Computed values

Crystal; Space group; Theory; Result
MgAu₃Sn; Pmmn; DFT (r2SCAN); total DOS at the Fermi energy calculated with SOC 0.31 per eV per atom
Sc₃Zr₂Bi₃; P6₃/mcm; DFT (r2SCAN); total DOS at the Fermi energy calculated with SOC 0.46 per eV per atom
RbTl₃Mn₂Cl₉; P-3m1; r2SCAN+U+rVV10; total DOS at the Fermi energy calculated with SOC 0.15 per eV per atom
Hg2MoF5; C2/m; r2SCAN+U; total DOS at the Fermi energy calculated with SOC 0.18 per eV per atom
NpCoGe; P-1; DFT (r2SCAN); total DOS at the Fermi energy calculated with SOC 0.79 per eV per atom
HfTeSe; C2/m; r2SCAN+rVV10; total DOS at the Fermi energy calculated with SOC 0.04 per eV per atom
Y3Te2S; P-3m1; r2SCAN+rVV10; total DOS at the Fermi energy calculated with SOC 0.69 per eV per atom
PtAg₂Au₂; P-1; DFT (r2SCAN); total DOS at the Fermi energy calculated with SOC 0.29 per eV per atom
BiCuTeO₆; Pc; DFT (r2SCAN); total DOS at the Fermi energy calculated with SOC 0.09 per eV per atom
ScHf2N2; Immm; DFT (r2SCAN); "total DOS at the Fermi energy calculated with SOC 0.47 per eV per atom; spin-orbit-corrected cohesive energy E_coh 6.72 eV atom⁻¹"
HfCu2Al5; I4/mmm; DFT (r2SCAN); "total DOS at the Fermi energy calculated with SOC 0.25 per eV per atom; spin-orbit-corrected cohesive energy E_coh 4.29 eV atom⁻¹"
MgZr₄SnC₂; P-6m2; DFT (r2SCAN); total DOS at the Fermi energy calculated with SOC 0.44 per eV per atom